When Sn2NbSe2S4 (C2/m) is calculated with PET-OMAD-S (machine-learned potential) (remark: doubtful: it includes the strain energy of another functional's geometry), the energy of mixing from NbSn2S6 and NbSn2Se6 in the C2/m structure is 7.707 meV/atom.